| formula | symmetry | method | volume of the unit cell (Z = 2) [Å³] |
|---|---|---|---|
| CoNiCu3 | Imm2 | PET-OMat-S (machine-learned potential) | 113.8 |